DFT results

| Formula | Space group | System | Functional | Remark | Surface energy [J/m²] |
|---|---|---|---|---|---|
| Ca3Zn2As4(010) surface | #12 | 6.2 Å slab | GGA-PBEsol | - | 0.9 |
| double perovskite La2NiTiO6(11-2) surface | - | - | r²SCAN | perhaps lowered by a distortion | 1.2 |
| Cu2BeGeSe4(112) surface | #82 | - | r²SCAN+rVV10 | may be polar | 0.7 |
| HfW7(001) surface | #123 | - | r²SCAN | - | 3.7 |
| LaIr2Al2(100) surface | #129 | 8.5 Å slab | GGA-PBEsol | - | 1.7 |
| Ca3Mg2Ni13(10-17) surface | #166 | - | r²SCAN+rVV10 | - | 1.8 |
| Hf8Sn(100) surface | #139 | 9.5 Å slab | GGA-PBEsol | - | 2.2 |
| Cs2UO2(NO3)4(011) surface | #14 | - | r²SCAN+rVV10 | - | 0.2 |
| AgIn5 | Cmmm | (010) surface, 6.5 Å film | r²SCAN+D3(BJ) | - | 0.5 |
| TiW3(110) surface | #71 | - | r²SCAN | - | 3.4 |
| GdFe4Al8(111) surface | #139 | - | r²SCAN | - | 1.8 |
| Bi12In3TiO28 | P1 | (101) surface | r²SCAN | may be polar | 0.7 |
| Nb4BN2(131) surface | #63 | - | r²SCAN | - | 2.2 |
| EuBi2S4(101) surface | #62 | terminated by 2 S over Bi and Eu | r²SCAN | - | 0.5 |
| RbSrCl2Br(100) surface | #127 | 11.4 Å slab | PBEsol+D3(BJ) | doubtful: it includes the strain energy of another functional's geometry | 0.3 |
| LiPaO3 | R3c | (11-20) surface | r²SCAN | - | 1.1 |
| HfTaRe(101) surface | #74 | - | r²SCAN | - | 3.2 |
| Y3Ag2Al(10-10) surface | #164 | 13.1 Å slab | rev-vdW-DF2 | doubtful: it includes the strain energy of another functional's geometry | 1.3 |
| Zr6Pd2Ag(107) surface | #139 | - | r²SCAN | - | 1.7 |
| Ba5As2(001) surface | #15 | 12.9 Å slab | PET-OMat-S (machine-learned potential) | - | 0.3 |
| zinc-blende ZnPo(331) surface | - | - | r²SCAN+rVV10 | may be polar | 0.5 |
| NaBC(11-20) surface | #194 | 4.2 Å slab | HISS | doubtful: it includes the strain energy of another functional's geometry | 1.8 |
| NdLuSc2O6(001) surface | #31 | - | r²SCAN | - | 1.6 |
| ZnSiSb2(101) surface | #122 | - | r²SCAN+rVV10 | - | 0.7 |
| Ag2ZnGeTeS3(111) surface | #8 | - | r²SCAN | - | 0.4 |
| TiNi3Zn2(10-10) surface | #164 | 7.1 Å slab | MACE-MPA-0 (machine-learned potential) | - | 1.8 |
| ZrSiSb(001) surface | #139 | - | r²SCAN | - | 1.0 |
| V3PtN(100) surface | #12 | 13.2 Å slab | r²SCAN+SOC | doubtful: it includes the strain energy of another functional's geometry | 2.7 |
| BaSr3Zr4O12 | Pm | (100) surface | r²SCAN | - | 1.3 |
| BaMoOF4(010) surface | #57 | terminated by 3 F over Ba | r²SCAN+U | - | 0.4 |
| TaMo(102) surface | #129 | - | r²SCAN | - | 2.9 |
| SrIn4(101) surface | #139 | terminated by half a plane of Sr over In | r²SCAN | - | 0.6 |